Computed values

At the r2SCAN level, SrAlSi (P-6m2) shows a volume of the unit cell of 74.73 Å³ and a number of atoms in the cell of 3.
At the r2SCAN level, Al₃NiPt₂ (I4̄2d) shows a unit cell volume of 394.9 Å³ and a number of formula units Z of 4.
At the PBEsol level, B1 SSr shows a unit cell volume of 212.6 Å³ and a number of atoms in the cell of 8.
At the r²SCAN+rVV10 level, Y3ScS6 (R-3) shows a conventional cell volume (hexagonal axes, Z = 6) of 1458 Å³.
According to r²SCAN+D3(BJ), Ag (R-3m) has a unit cell volume (hexagonal axes, 9 atoms) of 152.3 Å³.
At the r²SCAN+rVV10 level, BiHgSbSr (I4/mmm) shows a cell volume V (Z = 4) of 476.6 Å³ and a volume per atom of 29.79 Å³.
According to PBEsol, purple gold (Al₂Au) has a unit cell volume of 216.0 Å³ and a number of formula units Z of 4.
At the r2SCAN level, Cd₂RhTh (Cmcm) shows a volume of the conventional unit cell of 353.6 Å³ and a number of formula units Z of 4.
At the GFN1-xTB (tight binding) level, GeSi (Cm) shows a unit-cell volume of 555.8 Å³ and a number of formula units Z of 12.
At the PET-OMAD-S (machine-learned potential) level, Cd3HgSe4 (R3m) shows a conventional cell volume (hexagonal axes, 24 atoms) of 679.5 Å³.
At the MACE-MPA-0 (machine-learned potential) level, CoGeMnNi (F4̄3m) shows a volume of the conventional unit cell of 193.0 Å³ and a number of formula units Z of 4.
At the PET-OMat-S (machine-learned potential) level, Ca₃Sn (P6₃/m) shows a unit cell volume (8 atoms) of 257.2 Å³.
At the PBEsol level, wolframite InO₄Ta shows a cell volume of 145.3 Å³, a number of formula units Z of 2 and a volume per atom of 12.11 Å³.
At the PET-MAD-S 1.6 (machine-learned potential) level, TlSe-type GaInSe₂ (I4/mcm) shows a cell volume V of 418.7 Å³, a number of formula units Z of 4 and a volume per atom of 26.17 Å³.
At the LDA level, Cd₃MgSTe₃ (R3m) shows a cell volume V (hexagonal axes) of 739.4 Å³, a number of formula units Z of 3 and a volume per atom of 30.81 Å³.
According to r2SCAN, MnNi₄Pr (Cmmm) has a conventional cell volume (12 atoms) of 175.3 Å³.
At the r2SCAN level, GePb₂Si₅ (Cm) shows a unit cell volume of 394.8 Å³ and a number of formula units Z of 2.
According to MACE-MPA-0 (machine-learned potential), GeHf₃O₈ (Pmmm) has a volume of the conventional unit cell (12 atoms) of 144.7 Å³ and a volume per atom of 12.06 Å³.
According to r2SCAN, Al₂RhZr (P4/mmm) has a conventional cell volume (4 atoms) of 65.56 Å³.
At the r2SCAN level, Ag₂CaSr₂ (P4/mbm) shows a conventional cell volume (10 atoms) of 328.2 Å³.
According to PBEsol, CuRuTa₄W₄ (Cmmm) has a cell volume (20 atoms) of 318.2 Å³ and a volume per atom of 15.91 Å³.
At the r2SCAN level, FeMgMnO₆Os (R3) shows a unit cell volume (hexagonal axes) of 317.4 Å³ and a number of atoms in the cell of 30.
According to PBEsol, RhSi₆Sr (P4/mmm) has a volume of the unit cell of 135.7 Å³ and a number of atoms in the cell of 8.
At the PET-OMAD-S (machine-learned potential) level, ordered W₀.₅Mo₀.₅GeSi (Amm2) shows a volume of the conventional unit cell (12 atoms) of 169.1 Å³.